{"formula": "HfWO₄", "sg": "Cmmm", "case": "(010) surface plane, 13.9 Å thick layer", "xc": "DFT (PBEsol)", "density of states within about 0.2 eV of the Fermi level [states/eV per atom]": 0.711}
{"formula": "La₃MnN₅", "sg": "I4/mcm", "case": "double counting: following, kelvin: 600", "xc": "PBEsol+DMFT at 600 K, paramagnetic", "paramagnet's gap by DMFT [eV]": 0.0, "mass enhancement by DMFT": 1.5, "electronic heat capacity coefficient γ by DMFT, per formula unit [mJ/(mol K²)]": 24.4, "paramagnet's largest lasting local moment along one axis by DMFT [μB]": 0.7, "largest instantaneous local moment along one axis by DMFT [μB]": 1.90}
{"formula": "SrPd₂H₃", "sg": "Immm", "xc": "r2SCAN meta-GGA", "energy above competing phases [meV/atom]": 28, "states at Fermi level [per eV per atom]": 0.14}
{"formula": "CaYPS", "sg": "P4/mmm", "case": "temperature: 300", "xc": "Boltzmann equation in PET-MAD, on a structure that the potential relaxed and DFT didn't", "mean lattice thermal conductivity at 300 K by the Boltzmann equation in a learned potential [W/(m K)]": 12.20, "lattice thermal conductivity in its best direction at 300 K by the Boltzmann equation in a learned potential [W/(m K)]": 13.05, "lattice thermal conductivity in its worst direction at 300 K by the Boltzmann equation in a learned potential [W/(m K)]": 10.5, "ratio of the best direction's lattice thermal conductivity to the worst's at 300 K by the Boltzmann equation in a learned potential": 1.24, "mean lattice thermal conductivity with one isotope of each element at 300 K by the Boltzmann equation in a learned potential [W/(m K)]": 12.43, "mean width of the phonons, as a share of their frequency, at 300 K by the Boltzmann equation in a learned potential [%]": 1.4}
{"formula": "BaMnTe₂", "sg": "P4/nmm", "xc": "r2SCAN+rVV10", "net magnetic moment [μB/atom]": 0.00}
{"formula": "Cs₂SrCdBr₆", "sg": "P2₁/c", "xc": "r2SCAN+rVV10", "density [g/cm³]": 4.30, "energy above competing phases [meV/atom]": 23, "cohesive energy [eV/atom]": 3.25}
{"formula": "antifluorite dimagnesium silicide", "measured": "thermal conductivity = 7.91 W/(m K)", "xc": "DFT (PBEsol)", "lowest optical phonon at the zone centre (negative if imaginary) [cm⁻¹]": 260.6, "mean lattice thermal conductivity at 300 K [W/(m K)]": 10.48, "mean lattice thermal conductivity at 300 K with a single isotope of each element [W/(m K)]": 11.12}
{"formula": "nickel (Ni)", "sg": "Fm3̄m", "measured": "shear modulus = 78.5 GPa (293 K), Young's modulus = 210 GPa (fcc)", "xc": "DFT (PBE)", "shear modulus [GPa]": 96.1, "Young's modulus [GPa]": 248}
{"formula": "Mg3ZnO4", "sg": "Cmmm", "case": "neutral Zn vacancy, 32-atom cell, from the pure elements", "xc": "r2SCAN meta-GGA", "formation energy [eV]": 5.82}
{"formula": "ordered Cd₀.₅Zn₀.₅Te", "sg": "R3m", "xc": "DFT (PBEsol)", "lattice constant a [Å]": 4.433, "lattice constant c [Å]": 21.87, "density [g/cm³]": 5.796, "mean distance to the nearest neighbour [Å]": 2.677}
{"formula": "La₂SeS₂", "sg": "Pnma", "xc": "r2SCAN meta-GGA", "calculated least direct gap [eV]": 1.14}
{"formula": "BaMg₃S₄", "sg": "Pm3̄m", "xc": "DFT (PBE)", "remark": "doubtful: the cell and its end members may not have kept one structure", "energy of mixing from MgS and BaS in the Fm-3m structure [meV/atom]": 345.2}
{"formula": "ordered CaSe₀.₅Te₀.₅", "sg": "R3m", "case": "Br-on-Se substitution (BrSe), doped with 25% bromine", "xc": "LAK", "calculated widest gap near the Fermi level [eV]": 2.785, "calculated gap between filled and empty levels [eV]": 0.000}
{"formula": "C54 TiSi2", "sg": "Fddd", "case": "+1.5% uniaxial strain along [010]", "xc": "DFT (PBEsol)", "electron-phonon coupling constant λ": 0.285, "electrons' mean free path at 300 K [nm]": 11.71}
{"formula": "Co2CrAsO6", "sg": "R3", "xc": "r2SCAN+U", "largest atomic moment [μB]": 2.57, "magnetisation [T]": 0.36, "lead of parallel spins over the best other order [meV per magnetic atom]": -22}
{"formula": "Pt₂Al₉", "sg": "P2₁/c", "xc": "WC", "density of states within about 0.4 eV of the Fermi level [states/eV per atom]": 0.272}
{"formula": "Rb₂NaTlBr₆", "sg": "Fm3̄m", "xc": "r2SCAN+rVV10", "density [g/cm³]": 4.29, "energy above competing phases [meV/atom]": 34, "cohesive energy [eV/atom]": 2.80}
{"formula": "NaN3", "sg": "R-3m", "case": "at 10 GPa", "xc": "DFT (PBEsol)", "hole mass (harmonic mean over directions) [m_e]": 1.726}
{"formula": "carbon dioxide-V", "xc": "GLLB-SC", "hole mass (harmonic mean over directions) [m_e]": 1.626}
{"formula": "calcite-type zinc(II) carbonate", "xc": "DFT (PBEsol)", "shear modulus (Hill average) [GPa]": 55.25, "Young's modulus (Hill average) [GPa]": 145.3, "elastic constant C11 [GPa]": 257.9, "elastic constant C12 [GPa]": 116.6, "elastic constant C13 [GPa]": 81.99, "elastic constant C33 [GPa]": 156.2}
{"formula": "Ag₂PbSiS₄", "sg": "C2/m", "xc": "r2SCAN meta-GGA", "remark": "doubtful: it includes the strain energy of another functional's geometry", "formation energy [eV/atom]": -0.27}
{"formula": "Cu₂MnGeS₄", "sg": "Pmn2₁", "xc": "r2SCAN meta-GGA", "spin polarisation of a current along its best direction [%]": 0.0, "largest altermagnetic splitting [eV]": 0.00, "mean altermagnetic splitting [eV]": 0.000, "lead of the best altermagnetic order over the best other [meV per magnetic atom]": -5.6}
{"formula": "TlAgTe", "sg": "Pnma", "xc": "r2SCAN, of the electrons alone", "birefringence": 0.333, "refractive index": 3.915}
{"formula": "bismuth sulfide chloride (BiSCl)", "sg": "P3̄m1", "measured": "BiSCl (SbSI type, Pnma): band gap = 1.89 eV", "xc": "DD-RSH-CAM with spin-orbit coupling", "calculated band gap [eV]": 1.65}
{"formula": "W₂ReB₂", "sg": "P4/mbm", "case": "non-spin-polarized", "xc": "r2SCAN meta-GGA", "shear modulus [GPa]": 171, "Young's modulus [GPa]": 443}
{"formula": "K₂PtP₂", "sg": "Cmcm", "xc": "DFT (PBE)", "density [g/cm³]": 4.08, "cohesive energy [eV/atom]": 3.40}
{"formula": "Lu₅Si₃", "sg": "P6₃/mcm", "xc": "r2SCAN meta-GGA", "spin polarisation of the current, negative for the minority spin [%]": 0.0, "lowest plasma frequency of any direction [eV]": 2.07, "highest plasma frequency of any direction [eV]": 2.13, "resistivity times mean free path [10⁻¹⁶ Ω m²]": 36.1, "resistivity times mean free path, along the best axis [10⁻¹⁶ Ω m²]": 31.0, "resistivity times mean free path, along the worst axis [10⁻¹⁶ Ω m²]": 39.4}
{"formula": "Pd₃PbBiS₂", "sg": "R3̄m", "xc": "DFT (PBEsol)", "phonon-limited resistivity at 300 K along the best direction [μΩ cm]": 30.43, "ratio of the highest to the lowest resistivity by direction": 1.89, "phonon-limited resistivity at 77 K by Ziman's formula [μΩ cm]": 9.61, "rise of the phonon-limited resistivity with temperature at 300 K [% per K]": 0.35, "Drude lifetime of the electrons at 300 K [fs]": 6.9, "plasma energy in PBEsol [eV]": 4.00}
{"formula": "Li2PtBi", "sg": "F-43m", "xc": "r2SCAN meta-GGA", "mean absorption of a small sphere in water from 700 to 1350 nm [μm² per μm³]": 10.9, "mean absorption of a small sphere in water from 400 to 700 nm [μm² per μm³]": 21.8}
{"formula": "TiAgAl₂", "sg": "P4/mmm", "xc": "DFT (PBEsol)", "phonon-limited resistivity at 300 K [μΩ cm]": 12.5}
{"formula": "ordered Ba₀.₅Sr₀.₅O", "sg": "R3̄m", "xc": "a calculation of effective masses (r2SCAN on HSE06's structure, without spin-orbit coupling)", "hole mass in the lightest direction [mₑ]": 1.90, "hole mass in the heaviest direction [mₑ]": 2.02, "holes' distance to the next band at their edge [eV]": 0.03, "electrons' least distance to the next band, among the states near their edge [eV]": 3.23, "holes' least distance to the next band, among the states near their edge [eV]": 0.00, "distance from the electrons' edge to the other spin's [eV]": 0.00}
{"formula": "LiMoO₂", "sg": "R3̄m", "xc": "r2SCAN+U", "density [g/cm³]": 5.53, "energy above competing phases [meV/atom]": -40}